Simulation summary

PdHf2Sb3 [P-4m2] by rev-vdW-DF2 -> unit cell volume (Z = 1) 132.1 Å³
In2MnNiO6 [P21/c] by r²SCAN -> unit cell volume (Z = 2) 206.8 Å³
Al8PtCoMo2 [R3] by GGA-PBEsol -> unit cell volume (hexagonal axes) 524.8 Å³, number of formula units Z 3
Ca2ScO3Cl [P4/nmm] by r2SCAN+D3(BJ)-ATM -> unit cell volume (Z = 2) 212.6 Å³
nitrosyl bromide [Pnma] by SevenNet-0+D3(BJ) (machine-learned potential) (remark: doubtful: it relaxed to a cell whose proportions differ from the given one's by over 8%) -> unit cell volume 289.3 Å³, number of formula units Z 4
AlIn6P7 [I-4m2] by GGA-PBEsol -> unit cell volume (Z = 2) 689.0 Å³, volume per atom 24.61 Å³
B2 MnNi by r²SCAN -> unit cell volume 24.99 Å³, number of formula units Z 1, volume per atom 12.49 Å³
Fe3Cu2Au3 [P4/mmm] by r²SCAN -> unit cell volume 111.9 Å³, number of formula units Z 1